{"compound": "ZrRuCoGe", "space_group": "P-43m", "method": "TM", "remark": "doubtful: it includes the strain energy of another functional's geometry", "energy difference ΔE with respect to the F-43m ordered configuration [meV per atom]": -41.83}